Calculations on InTe3 [Cmcm] with r2SCAN+rVV10 yield an a-axis plasma frequency of 7.18 eV, a plasma frequency along the b axis of 1.82 eV, a plasma frequency ωp along c of 6.82 eV and a ħω_p (largest principal component) of 7.18 eV.
Calculations on SbTe4Y [P4/nmm, #129] with r2SCAN yield an a-axis plasma frequency of 8.25 eV, a plasma frequency along the b axis of 8.25 eV, a plasma frequency ωp along c of 0.52 eV and a r2SCAN plasma frequency spread Δωp (max − min) of 7.73 eV.
Calculations on Sb2Sn [Cmmm, #65] with r2SCAN+rVV10 yield an a-axis plasma frequency of 9.90 eV, a plasma frequency along the b axis of 10.02 eV, a plasma frequency ωp along c of 9.85 eV and a ħω_p (largest principal component) of 10.02 eV.